- GePN3 in P21: r2SCAN meta-GGA bulk/shear modulus ratio 1.28, longitudinal wave velocity 7.81 km/s, shear-wave speed c$_{s}$ 4.83 km/s, mean sound velocity v$_{m}$ 5.33 km/s, T$_{D}$ 694 K, κ$_{ph}$,min 1.9 W m-1 K-1
- Li$_{3}$BiO$_{3}$ in P$\bar{1}$: r2SCAN meta-GGA formation energy relative to the convex hull 0.0 meV atom⁻¹, cohesion energy 4.01 eV atom⁻¹, mass per unit volume 5.33 g/cm3, formation energy with SOC -1.741 eV atom⁻¹
- MgZnCo$_{4}$S$_{8}$ in F$\bar{4}$3m, -1% biaxial strain in the (111) plane: r2SCAN meta-GGA atomic volume 15.9 Å^3/atom
- Ti$_{5}$InAl$_{4}$ in P4/mmm: r2SCAN meta-GGA unscreened Drude plasma frequency ħω_p 4.22 eV, minimum principal-axis bare plasma energy ħω_p,min 2.41 eV, lowest plasmon frequency 16.22 eV, solar-weighted absorptance of an optically thick sample 44 %, luminous transmittance of a 10 nm thick film 26 %, spectral width of the indefinite-permittivity range 0.00 eV
- Bi$_{2}$MgPdO$_{6}$ in P2$_{1}$/c: r2SCAN meta-GGA second-order elastic constant C$_{46}$ 0.1 GPa
- Si in Fd-3m, H migration by the interstitial mechanism, diamond-cubic, charge -1: HSE06 hybrid DFT E$_{m}$ (3D) 0.46 eV
- Ca$_{2}$SnGeP$_{4}$ in I$\bar{4}$: DFT (PBEsol) (remark: doubtful: the cell is unstable against strain in DFT) elastic constant C$_{11}$ 123.6 GPa, elastic constant C$_{12}$ 50.44 GPa, elastic constant C$_{13}$ 35.88 GPa, elastic constant C$_{33}$ 34.25 GPa, elastic constant C$_{44}$ 14.60 GPa
- AsNO in P3$_{2}$: r2SCAN meta-GGA lowest zone-center optical phonon frequency (negative if imaginary) 139.8 cm-1, average κ$_{L}$ at 300 K 11.56 W m-1 K-1, phonon thermal conductivity perpendicular to the c-axis at 300 K 8.758 W m-1 K-1, c-axis lattice thermal conductivity at 300 K 17.16 W m-1 K-1, average lattice thermal conductivity of the isotopically pure crystal at 300 K 11.56 W m-1 K-1
- Y(SeO$_{4}$)Cl in C2/m: r2SCAN meta-GGA Y-site V$_{zz}$ 0.99 ×10²¹ V/m², EFG asymmetry parameter η at the Y site 0.02, Se-site V$_{zz}$ -3.91 ×10²¹ V/m², EFG asymmetry parameter η at the Se site 0.97, Cl-site V$_{zz}$ 4.60 ×10²¹ V/m², EFG asymmetry parameter η at the Cl site 0.61
- Ba$_{3}$Pd$_{6}$Sb$_{2}$As in P$\bar{3}$m1: r²SCAN+rVV10 bare plasma frequency ω$_{pl}$ 2.24 eV, RMS Fermi velocity 3.15 ×10⁵ m/s, figure of merit ρ$_{0λ}$ 32.4 ×10⁻¹⁶ Ω m², smallest principal plasma frequency 1.71 eV, maximum plasma energy ħω_p 2.46 eV, best-axis ρλ 27.6 ×10⁻¹⁶ Ω m²
- KMnGa$_{2}$(PO$_{4}$)$_{3}$·2H$_{2}$O in C2/c: r²SCAN+U shifted to the HSE06 gap E$_{onset}$ (direct absorption, α = 1/μm) 6.41 eV, calculated onset–gap separation (E$_{onset}$ − E$_{gap}$) 1.59 eV, E$_{onset}$ (direct absorption, α = 10/μm) 7.97 eV, α$_{dir}$(589 nm) 0.00 per μm, ideal solar cell efficiency for a 0.5 μm thick absorber with direct absorption only 0.0 %
- AlNbO4 in F-43m: DFT (PBEsol) lowest zone-center optical phonon frequency (negative if imaginary) 49.57 cm-1, average high-frequency dielectric constant 2.314, long-wavelength index of refraction (isotropic average) 1.521, birefringence Δn (n$_{e}$ − n$_{o}$) 0.000
- GaAlNP in P3m1, -0.75% uniaxial strain along [11-20]: DFT (PBEsol) strain energy E$_{s}$ 0.295 meV atom⁻¹, σ$_{uniaxial}$ (tensile > 0) -0.884 GPa
- Ga$_{6}$NP$_{4}$As in R3: GFN1-xTB (tight binding) Hill shear modulus 37.65 GPa, isotropic Young's modulus in the Voigt–Reuss–Hill (VRH) scheme 95.42 GPa, elastic constant C$_{11}$ 123.9 GPa, elastic constant C$_{12}$ 47.62 GPa, elastic constant C$_{13}$ 32.26 GPa, elastic constant C$_{33}$ 143.2 GPa
- Fe$_{14}$NiIr in Cmmm: r2SCAN meta-GGA Ni-site V$_{zz}$ 1.86 ×10²¹ V/m², EFG asymmetry parameter η at the Ni site 0.34, unsigned quadrupole coupling constant (QCC) of Ni 7.29 MHz, highest pure quadrupole resonance frequency of nickel 3.71 MHz
- Mg$_{7}$Sb in Fm$\bar{3}$m: r2SCAN meta-GGA real part of the relative permittivity at 633 nm -17, imaginary relative permittivity (2nk) at 633 nm 35